Computed values

crystal, symmetry, system, method, remark, result
Au2GaBS4, I-4, -, mTASK, -, direction-averaged hole mass mh (harmonic mean) 0.807 m₀
rock-salt ScSb, Fm-3m, -, PBEsol + spin-orbit coupling, -, plasma frequency 3.0 eV; root-mean-square Fermi velocity 0.67 ×10⁶ m/s; sum of the spin-up and spin-down DOS at the Fermi energy 0.19 per eV per atom; Eliashberg coupling constant λ 0.12; transport EPC parameter 0.13; phonon energy at which the cumulative transport electron-phonon coupling reaches half its total 26 meV
Hg2TlBr, Cmcm, -, r2SCAN+rVV10, -, hyperbolic bandwidth 0.21 eV; average interband contribution to Im(ε) in the 800–2500 nm range 0.43
Ba2Mg3F10, C2/m, "Al-for-Mg substitution, 4i site at (0.32, 0, 0.98), under the growth conditions most favorable for the defect", r2SCAN with HSE06 band edges, -, defect formation energy at the valence band maximum (q = +1) -6.25 eV; defect formation energy at the valence band maximum (q = -1) 10.68 eV
Na2HP3O9, P-1, -, r2SCAN, -, C45 -0.9 GPa; C46 -0.1 GPa; C56 0.8 GPa
CdZn2O3, Cc, -, r2SCAN, -, valence band edge slope dE_v/dT at 300 K with fixed lattice parameters 0.17 meV/K; zero-point renormalization of the valence band maximum at fixed lattice parameters 106 meV; valence band edge shift at 300 K (fixed lattice) 136 meV
W2NiCu, I-4m2, -, r2SCAN, -, heat of formation 0.35 eV/atom
"MgAl2C2(10-11) (P-3m1)/Si(111) (Fd-3m) interface, lattice match 2", -, -, r2SCAN+rVV10, -, minimum interfacial distance 1.98 Å
Ag3Sn(100) (Pmmn)/Bi2TeO6(110) (Cmce) Schottky contact, -, -, r2SCAN+rVV10 with HSE06 band edges, this method failed a lab check: a barrier's change between two metals on one substrate, electron Schottky barrier 0.261 eV; hole Schottky barrier 2.71 eV
C11H20Cl3NO3, P2_1, -, r2SCAN+rVV10, -, V/N 9.5 Å³/atom
ordered W5Ge0.5Si2.5, C2, "Cu-for-Si substitution (next to 2 Ge and 8 W), site fraction 1/10", HSE06, -, substitution energy 0.07 eV
MgCd2ZnO4, Imma, "Zn vacancy, under the most favorable growth conditions for the defect", r2SCAN with HSE06 band edges, -, defect formation energy at the valence band maximum (q = +2) 3.22 eV; defect formation energy at the valence band maximum (q = -1) 4.17 eV; defect formation energy at the valence band maximum (q = -2) 4.65 eV
RbUO2(NO3)3, R-3c, -, r2SCAN, -, mean vibrational wavenumber of the Rb sublattice 65 1/cm; mean vibrational wavenumber of the U sublattice 136 1/cm; mean vibrational wavenumber of the N sublattice 927 1/cm; mean vibrational wavenumber of the O sublattice 463 1/cm
GeAs2, Pbam, conduction electrons, HSE06 + spin-orbit coupling, -, peak τ-scaled power factor σS²/τ at 300 K under the constraint abs(S) ≥ 100 μV K⁻¹ 11 ×10¹⁰ W/(m K² s)
Ca2Ir4InSi3, P-4m2, -, N12-SX, -, calculated energy gap 0.00 eV
ordered CdS0.25Se0.75, I-42m, -, PBEsol, -, lowest Γ-point phonon frequency excluding acoustic modes (imaginary reported as negative) 42.97 1/cm
Li2BeSi2Te2Se4, Fdd2, -, "the study of doping limits (r2SCAN, against HSE06's band edges)", -, p-type doping limit above the VBM 0.77 eV; n-type pinning energy below the CBM 1.18 eV; doping limit (lesser of n-type and p-type) 0.77 eV
RbGaO2, Pbca, -, r2SCAN+rVV10, -, ρ 4.85 g/cc; E_hull (compound itself excluded from the hull) -74 meV per atom; cohesive energy of the solid 4.42 eV/atom
ZrTi3N4, Pm-3m, -, r2SCAN, -, V/N 10.2 Å³/atom
ScVO4, Cmcm, "Cl-for-O substitution, 8f site, fractional coordinates 0, 0.24, 0.04", r2SCAN with HSE06 band edges, further charges may be stable, zero-phonon energy for hole capture at a centre of charge 0 3.27 eV; Franck–Condon relaxation energy on hole trapping by the 0 charge state 1.07 eV; average vibrational quantum for hole capture by a center of charge 0 77 meV; lower bound on the HR factor for hole capture at charge 0 14.0; classical activation barrier to radiationless hole capture at a centre of charge 0 1.12 eV; emission maximum assuming radiative hole capture by a center of charge 0 2.19 eV
Tb6OsI10, P-1, at 600 K, r2SCAN+rVV10, -, ω at 50% κph accumulation 19 1/cm; ω at 90% κph accumulation 55 1/cm
TiP3O9, Cc, -, r2SCAN+U, -, energy above hull (E_hull) 0.0 meV per atom; ρ 2.86 g/cc
Nb3Rh contact on InAlP2(110), -, -, r2SCAN, -, interfacial energy σ 0.36 J m-2
Zn2NI, Pnma, conduction electrons, HSE06 + spin-orbit coupling, -, thermoelectric power (TEP) at 600 K with doping of 1e+18 per cubic centimetre -379 μV/K; thermoelectric power (TEP) at 600 K with doping of 1e+19 per cubic centimetre -192 μV/K; thermoelectric power (TEP) at 600 K with doping of 1e+20 per cubic centimetre -60 μV/K